{"compound": "Mg4SSeTe2", "space_group": "Amm2, orthorhombic", "method": "HSE06 hybrid DFT", "cell volume V [Å³]": 460.8, "number of formula units Z": 2}
{"compound": "magnesium copper sulfide (MgCuS2)", "space_group": "P3m1, trigonal", "method": "DFT (PBEsol)", "cell volume V (4 atoms) [Å³]": 78.96}
{"compound": "GeSi2", "space_group": "Cmcm, orthorhombic", "method": "r2SCAN meta-GGA", "cell volume V (24 atoms) [Å³]": 502.6}
{"compound": "HfZrFe4 intermetallic", "space_group": "F-43m, cubic", "method": "r2SCAN meta-GGA", "cell volume V [Å³]": 352.6, "number of formula units Z": 4}